{"formula": "I1 O2 Sb1 Sr1", "sg": "Cmcm", "case": "antimony-121 Mössbauer spectra", "xc": "r2SCAN meta-GGA", "Sb Mössbauer isomer shift with respect to InSb [mm/s]": -4.05, "nuclear quadrupole coupling constant of antimony [mm/s]": 11.25, "zz component of the Sb electric-field-gradient tensor in its principal axis system [×10²¹ V/m²]": -25.7, "EFG asymmetry parameter η at the Sb site": 0.25}
{"formula": "Pd14InSb", "sg": "P4/mmm", "case": "121Sb Mössbauer spectrum", "xc": "r2SCAN meta-GGA", "Sb Mössbauer isomer shift with respect to InSb [mm/s]": 1.76, "nuclear quadrupole coupling constant of antimony [mm/s]": 1.98, "zz component of the Sb electric-field-gradient tensor in its principal axis system [×10²¹ V/m²]": -4.51, "EFG asymmetry parameter η at the Sb site": 0.00}
{"formula": "BaAl4Sb2O12", "sg": "I4/m", "case": "121Sb Mössbauer spectrum", "xc": "r2SCAN meta-GGA", "Sb Mössbauer isomer shift with respect to InSb [mm/s]": 8.24, "nuclear quadrupole coupling constant of antimony [mm/s]": -1.94, "zz component of the Sb electric-field-gradient tensor in its principal axis system [×10²¹ V/m²]": 4.42, "EFG asymmetry parameter η at the Sb site": 0.62}
{"formula": "ZrTcSb", "sg": "I4/mmm", "case": "121Sb Mössbauer spectrum", "xc": "r2SCAN meta-GGA", "Sb Mössbauer isomer shift with respect to InSb [mm/s]": 2.34, "nuclear quadrupole coupling constant of antimony [mm/s]": 1.68, "zz component of the Sb electric-field-gradient tensor in its principal axis system [×10²¹ V/m²]": -3.83, "EFG asymmetry parameter η at the Sb site": 0.00}